First-principles data

Crystal & Symmetry & Functional & Lattice vibrational free energy at 50 K [meV atom⁻¹] & Lattice vibrational free energy at 100 K [meV atom⁻¹] & Lattice vibrational free energy at 200 K [meV atom⁻¹] & Lattice vibrational free energy at 298 K [meV atom⁻¹] & Lattice vibrational free energy at 600 K [meV atom⁻¹] & Lattice vibrational free energy at 1000 K [meV atom⁻¹] \\
\hline
monoclinic Mn3 O8 Sr2 & C2/m, No. 12 & r²SCAN+U & 70 & 69 & 62 & 47 & -32 & -192 \\
Ba3Te2O9 & P63/mmc & DFT (r2SCAN) & 59 & 57 & 44 & 22 & -79 & -270 \\
rhombohedral strontium nitride iodide & R$\bar{3}$m, No. 166 & r²SCAN+rVV10 & 29 & 24 & 2 & -31 & -175 & -425 \\
DyAgTe2 & P-421m & r²SCAN+rVV10 & 15 & 7 & -26 & -70 & -250 & -549 \\
MgZnS2 & P-4m2 & DFT (r2SCAN) & 43 & 40 & 26 & 2 & -111 & -320 \\
SrMnO3 & Pm-3m & r²SCAN+U & 61 & 59 & 51 & 34 & -55 & -230 \\
Eu2O3 & C2/m & DFT (r2SCAN) & 48 & 45 & 32 & 10 & -99 & -300 \\
monoclinic vanadium antimonate & P2$_{1}$/c, No. 14 & DFT (r2SCAN) & 75 & 74 & 68 & 55 & -18 & -169 \\
PbNiF6 & R-3 & r²SCAN+U & 49 & 46 & 32 & 10 & -98 & -300 \\
triclinic Rb$_{2}$Ni(H$_{2}$P$_{2}$O$_{7}$)$_{2}$·2H$_{2}$O & P$\bar{1}$, No. 2 & r²SCAN+U & 143 & 141 & 133 & 119 & 49 & -88 \\
monoclinic Co1 Cs1 F3 & C2/m, No. 12 & r²SCAN+U & 38 & 34 & 17 & -11 & -136 & -361 \\
monoclinic Ge2 Mg1 Mn1 O6 & C2/c, No. 15 & r²SCAN+U & 73 & 72 & 65 & 50 & -29 & -188 \\
CuV2O6 & P-1 & DFT (r2SCAN) & 75 & 74 & 65 & 49 & -33 & -197 \\
orthorhombic Cu3 Mn1 S2 Se2 & Cmm2, No. 35 & DFT (r2SCAN) & 33 & 29 & 10 & -19 & -152 & -387 \\
tetragonal Mn3 Pt1 & P$\bar{4}$m2, No. 115 & DFT (r2SCAN) & 30 & 27 & 9 & -21 & -154 & -389 \\
orthorhombic H10 Mg3 Rb4 & Cmce, No. 64 & DFT (r2SCAN) & 102 & 99 & 88 & 71 & -10 & -167 \\
orthorhombic Ag2 Bi1 In1 S4 & Pmn2$_{1}$, No. 31 & r²SCAN+rVV10 & 27 & 20 & -7 & -44 & -200 & -467 \\
cubic Pt1 Sb1 Tb1 & F$\bar{4}$3m, No. 216 & DFT (r2SCAN) & 21 & 15 & -11 & -48 & -208 & -479 \\
alpha-zirconium tungstate & - & DFT (r2SCAN) & 70 & 67 & 54 & 34 & -64 & -247 \\
monoclinic silver metaphosphate & P2$_{1}$/c, No. 14 & DFT (r2SCAN) & 82 & 79 & 65 & 44 & -51 & -231 \\
orthorhombic Ag1 O4 Pt1 Rh1 & Imma, No. 74 & DFT (r2SCAN) & 67 & 65 & 55 & 38 & -50 & -221 \\
Tl3VO4 & Imm2 & DFT (r2SCAN) & 44 & 37 & 11 & -23 & -169 & -418 \\
GaGeS & R-3m & r²SCAN+rVV10 & 38 & 34 & 17 & -9 & -133 & -356 \\